First-principles data

When the Ca-Al compound CaAl3 [Pmmn] is calculated with r2SCAN, the lightness (L*) is 85, the a* (CIELAB colour) is -1, the color parameter b* is -3 and the metric chroma C*ab is 3.
When the scandium indium gallium nitride Sc2InGaN4 [Ima2] (pressure: 7.5 GPa) is calculated with HSE06, the calculated E_gap is 3.20 eV.
We ran HSE06 on the Ti-Co-Ni-Ga compound TiCoNiGa [F-43m] and found that its calculated spin-resolved band gap (one channel) is 1.28 eV.
We ran r2SCAN on Ba(O2)3 [C2/c] and found that its Pugh's ratio B/G is 2.70, its P-wave velocity VP is 3.31 km/s, its S-wave velocity VS is 1.65 km/s, its Debye velocity is 1.85 km/s, its Debye temperature TD is 218 K and its theoretical minimum κL is 0.57 W/(m K).
We ran r2SCAN on a neutral Hf vacancy in Hf3SiO8 [I-42m] (site 4d at 0 0.5 0.25, Hf-rich) and found that its formation energy E_f is 16.23 eV.
We ran r2SCAN on SrAg2GeS4 [I222] and found that its electron effective mass mn* (density of states) is 0.28 m0, its NC (300 K) is 3.8e+18 per cm³, its CB1–CB2 separation is 1.47 eV, its hole eff. mass is 0.46 m0, its hole density-of-states effective mass is 0.48 m0 and its VB effective density of states at room temperature is 8.4e+18 per cm³.
When MgTa2(P2O7)3 [P21/c] is calculated with r2SCAN, the E_above_hull is 0.0 meV/atom, the cohesion energy is 5.87 eV/atom, the density is 3.76 g/cm^3 and the formation energy with SOC is -2.616 eV/atom.
When the Ca-Cu-Ga compound Ca2Cu3Ga2 [C2/m] is calculated with r2SCAN, the absorption cross section per unit volume of a small sphere in water from 400 to 700 nm is 25 μm²/μm³ and the absorption cross section per unit volume of a small sphere in water from 700 to 1350 nm is 4.8 μm²/μm³.